formula & symmetry & functional & Tc within anisotropic Migdal-Eliashberg theory at the r2SCAN level [K] & experiment \\
\hline
Y4ThAs5 & Immm & anisotropic Eliashberg theory in r²SCAN & 0.0 & - \\
Zr6N5 & I4/mmm & anisotropic Eliashberg theory in r²SCAN & 23.1 & - \\
NaCl-type indium monotelluride & - & anisotropic Eliashberg theory in r²SCAN & 3.4 & superconducting temperature = 3.5 K (NaCl type, high-pressure phase, approximate) \\
Ra6IrPt & R3 & anisotropic Eliashberg theory in r²SCAN & 0.0 & - \\